We ran rVV10 on Hf4Te5S3 (space group Cm) and found that its volume of the unit cell is 687.7 Å³ and its number of formula units Z is 2.
We ran GGA-PBE on TlMn2Sb2 (space group Iba2) and found that its volume of the conventional unit cell (Z = 4) is 500.2 Å³.
We ran r2SCAN+rVV10 on CuTi2Zr (space group P4/mmm) and found that its cell volume V (Z = 1) is 68.03 Å³.
We ran rev-vdW-DF2 on Pt2Te3 (space group R-3m) and found that its volume of the conventional unit cell (hexagonal axes, 30 atoms) is 725.0 Å³.